| Crystal | Space group | Theory | ρ × λ (worst axis) [×10⁻¹⁶ Ω m²] |
|---|---|---|---|
| Sr2Zn7 | #166 | r2SCAN meta-GGA | 30.1 |